Simulation summary

Compound	Space group	Functional	Result
YSeF	#186	r2SCAN meta-GGA	unit cell volume (Z = 2) 125.6 Å³; volume per atom 20.94 Å³
ScAgBaTe3	#63	r²SCAN+rVV10	unit cell volume 727.2 Å³; number of atoms in the cell 24; volume per atom 30.30 Å³